DFT results

## CaYS2 (space group P4/mmm)
LAK results
cell volume (Z = 1): 89.27 Å³

## dipotassium pentafluoroaluminate (space group P4/mmm)
PET-MAD-S 1.6+D3(BJ) (machine-learned potential) results
cell volume (Z = 1): 125.8 Å³
volume per atom: 15.73 Å³

## GaAl2PSb2 (space group Cm)
DFT-PBEsol results
cell volume: 309.7 Å³
number of atoms in the cell: 12

## AlTa2W5 (space group Pm)
DFT-r2SCAN results
cell volume: 130.1 Å³
number of atoms in the cell: 8

## FeNb2Ga2 (space group P4/mbm)
PET-OMat-S (machine-learned potential) results
cell volume (Z = 2): 158.0 Å³

## Fe4Co2Al3Si3 (space group Imm2)
DFT-HSE06 results
cell volume (Z = 2): 251.0 Å³
volume per atom: 10.46 Å³

## Cu3Zn3P4 (space group P-43m)
DFT-PBE results
cell volume (Z = 1): 169.4 Å³

## Mg2Hg2SeTe3 (space group Fmm2)
DFT-PBEsol results
cell volume: 1032 Å³
number of atoms in the cell: 32

## Ti4Ir3Cu (space group Fmmm)
DFT-r2SCAN results
cell volume: 470.4 Å³
number of formula units Z: 4
volume per atom: 14.70 Å³

## gallium monophosphide (space group R-3m)
DFT-PBEsol results
cell volume (hexagonal axes): 241.9 Å³
number of atoms in the cell: 12
volume per atom: 20.16 Å³

## Hf4Ta2O13 (space group P-1)
DFT-PBE results
cell volume (Z = 1): 219.3 Å³
volume per atom: 11.54 Å³

## Pb3HgSTe3 (space group P3m1)
PET-OMat-S (machine-learned potential) results
cell volume: 322.3 Å³
number of formula units Z: 1

## SrMoWS6 (space group C2/c)
DFT-r2SCAN results
cell volume: 856.0 Å³
number of formula units Z: 4

## LaBi2ScO6 (space group P2_1)
r²SCAN+rVV10 results
cell volume: 292.0 Å³
number of atoms in the cell: 20

## Mn2ZnS3 (space group Immm)
MACE-MPA-0 (machine-learned potential) results
remark: not the ground state
cell volume: 205.5 Å³
number of atoms in the cell: 12

## FeCuSi2 (space group Pmn2_1)
PET-OMat-S (machine-learned potential) results
remark: doubtful: it relaxed to a cell whose proportions differ from the given one's by over 8%
cell volume: 98.84 Å³
number of formula units Z: 2

## B1 lead monotelluride
PET-OMat-S (machine-learned potential) results
cell volume: 284.0 Å³
number of atoms in the cell: 8
volume per atom: 35.50 Å³

## W2MoO9 (space group P-3m1)
r²SCAN+rVV10 results
cell volume: 164.3 Å³
number of formula units Z: 1

## In3PAsSb (space group Cm)
DFT-PBEsol results
cell volume: 350.6 Å³
number of formula units Z: 2

## SrCuAgTe2 (space group I-4m2)
optPBE-vdW results
cell volume (Z = 2): 269.0 Å³
volume per atom: 26.90 Å³

## NbAl (space group Pnma)
DFT-HSE06 results
cell volume: 133.0 Å³
number of formula units Z: 4

## Al3GaSe6 (space group Cm)
DFT-PBEsol results
cell volume: 545.9 Å³
number of formula units Z: 2
volume per atom: 27.30 Å³

## BaHgAs (space group P6_3/mmc)
PET-OMAD-S (machine-learned potential) results
cell volume: 176.9 Å³
number of formula units Z: 2

## Ba6Ti3O10(O2)2 (space group C2/c)
r²SCAN+rVV10 results
cell volume (Z = 4): 1324 Å³

## MnFePt2Ni4 (space group C222)
PET-OMat-S (machine-learned potential) results
cell volume: 198.0 Å³
number of atoms in the cell: 16

## La2MgN (space group R3m)
r²SCAN+rVV10 results
cell volume (hexagonal axes, Z = 3): 312.7 Å³

## Ga2AlP2Bi (space group I-4m2)
DFT-r2SCAN results
cell volume (Z = 2): 284.3 Å³

## Y3CS2 (space group Immm)
DFT-r2SCAN results
cell volume: 237.0 Å³
number of atoms in the cell: 12

## Pt3MgO6 (space group Cmmm)
PET-OMat-S+D3(BJ) (machine-learned potential) results
cell volume (20 atoms): 226.3 Å³

## β-trisilicon tetranitride (space group P6_3/m)
MS2 results
cell volume: 145.2 Å³
number of atoms in the cell: 14

## CdNi2Si2 (space group I4/mmm)
DFT-r2SCAN results
cell volume (Z = 2): 143.7 Å³

## K5Ir4Zn2As6 (space group I4/mmm)
r²SCAN+rVV10 results
cell volume (Z = 2): 760.2 Å³